We ran PET-OMat-S (machine-learned potential) on C1 N3 Ti2 V2 [Cmmm] and found that its unit-cell volume (16 atoms) is 149.1 Å³ and its volume per atom is 9.322 Å³.

When Ga4 P1 Sb3 [I$\bar{4}$2m] is calculated with r²SCAN+rVV10, the unit-cell volume is 417.3 Å³ and the number of atoms in the cell is 16.